Computed values

HSE06 hybrid DFT predicts that CuAgMnSiTe4 (I-4) (remark: another spin order may be lower) has a total spin moment per formula unit of 5.00 μB. r2SCAN meta-GGA predicts that CaCuSb (P6_3/mmc) has a total magnetic moment per formula unit of 0.00 μB. r2SCAN+rVV10 predicts that Cu8Al3 (C2/m) has a net moment of 0.00 μB/formula unit. PBEsol+SOC gives Mn3Pt (P-4m2) a net magnetic moment of 0.00 μB/formula unit. r2SCAN+rVV10 gives CuHgSI (Pna2_1) a magnetic moment of 0.00 μB/formula unit. DFT (PBEsol) predicts that La11AgAl6B60 (P4/mmm) has a total spin moment of 0.00 μB per formula unit. r2SCAN+rVV10 gives Eu2CBi (Cc) a total spin moment of 14.0 μB per formula unit. AM05 predicts that epsilon-Co3N (remark: other calculations of this phase find no net moment) has a magnetic moment of 2.86 μB per formula unit. r2SCAN meta-GGA predicts that RhSn4 (P3121) has a magnetic moment of 0.00 μB per formula unit. r2SCAN meta-GGA predicts that Li3NiO3 (P312) has a magnetic moment of 0.00 μB/formula unit. r2SCAN meta-GGA gives Al17Mo4S32 (Cmm2) (remark: the magnetic order is undecided) a net magnetic moment per f.u. of 1.00 Bohr magnetons. r2SCAN+U predicts that Fe3In2GaO9 (P6_3/mcm) has a total spin moment of 0.00 μB per formula unit.